Ta5NbN6 [R3] was studied in MACE-MPA-0 (machine-learned potential) (remark: doubtful: it relaxed to a cell whose proportions differ from the given one's by over 8%), where its unit cell volume (hexagonal axes) equals 455.9 Å³, its number of formula units Z equals 3 and its volume per atom equals 12.66 Å³.